Simulation summary

formula, symmetry, theory, fraction of daylight transmitted by a 10-nm-thick film [%], spectral width of the indefinite-permittivity range [eV], "mean ε2 over 800–2500 nm (interband only, no Drude term)"
Ba3Au2, R-3c, DFT-r2SCAN, 57, 0.00, 26